According to r2SCAN+rVV10, Cu3Au(100)/TbN(100) (remark: this method failed a lab check: work of separation) has a work of separation of 2.06 J/m².
At the r2SCAN+rVV10 level, CaF2(110)/Sc2Se3(001) shows a work of separation of 0.80 J/m², a shortest distance across of 1.97 Å and an interface dipole of -1.87 eV.
At the r2SCAN+rVV10 level, body-centered cubic W(110)/Ir(110) shows a work of separation of 6.14 J/m², a shortest distance across of 2.53 Å and a contact potential of -0.0546 eV.
At the r2SCAN+rVV10 level, hexagonal ZnS(10-10) [4H polytype]/Bi2O2S(110) shows a work of separation of 0.662 J/m², a shortest distance across of 2.29 Å and an interface dipole of 1.30 eV.
At the r2SCAN+rVV10 level, Fd-3m ZnGa2O4(110) on P-43m Cu3NbSe4(110) shows a work of separation of 1.16 J/m², a shortest distance across of 1.99 Å and an interface dipole of 0.47 eV.
According to r2SCAN+rVV10, ZrOS(110)/MoSe2(0001) has a work of separation of 0.295 J/m², a shortest distance across of 3.14 Å and an interface dipole of 0.171 eV.
According to r2SCAN+rVV10, Ag(110)/NiMnSb(110) has a work of separation of 2.09 J/m², a shortest distance across of 2.57 Å and a contact potential of -0.322 eV.
At the r2SCAN+rVV10 level, I4/mmm TiAl3(001) on P-4m2 AlInAs2(001) [zincblende (100)] (remark: this method failed a lab check: work of separation) shows a work of separation of 1.76 J/m².